With r²SCAN+D4, we obtain for monoclinic GST225 (Ge2Sb2Te5) [No. 8] a theoretical Kane energy of the transition across the least direct gap of 1.36 eV and a theoretical height of the onset of absorption above the band gap of 0.15 eV.

Calculations on monoclinic Hg3SnF6 [No. 12] with DFT-r2SCAN yield a theoretical Kane energy of the transition across the least direct gap of 3.23 eV.

With DFT-r2SCAN, we obtain for KMoAsO6 [P312] (gap: G0W0, wavelength: 589, thickness: 500) a theoretical Kane energy of the transition across the least direct gap of 0.01 eV.

Calculations on hexagonal ordered GeTe0.5Se0.5 [No. 186] with DFT-r2SCAN yield a theoretical Kane energy of the transition across the least direct gap of 0.85 eV.

With DFT-r2SCAN, we obtain for CaBe2P2 [P-3m1] a theoretical Kane energy of the transition across the least direct gap of 0.71 eV.

With r²SCAN+rVV10, we obtain for trigonal W3P2Se6F6 [No. 150] a theoretical Kane energy of the transition across the least direct gap of 3.23 eV.

With r²SCAN+rVV10, we obtain for hexagonal LaTeF [No. 194] a theoretical Kane energy of the transition across the least direct gap of 1.44 eV.

Calculations on orthorhombic TlHg2GaSe4 [No. 23] (gap: HSE06, wavelength: 589, thickness: 500) with DFT-r2SCAN yield a theoretical Kane energy of the transition across the least direct gap of 0.64 eV.